Computed values

With GGA-PBEsol, we obtain for CrPt₄Ag₃ (No. 139) a density of 15.74 g/cm³, a mean distance to the nearest neighbour of 2.733 Å, a lattice constant a of 3.925 Å, a lattice constant c of 15.83 Å and a mean distance from the Ag site to its 12 nearest neighbours of 2.799 Å.